| crystal | symmetry | functional | conventional cell volume [Å³] | number of formula units Z |
|---|---|---|---|---|
| Sr2FeO2(BO3) | Pnma | r2SCAN meta-GGA | 433.1 | 4 |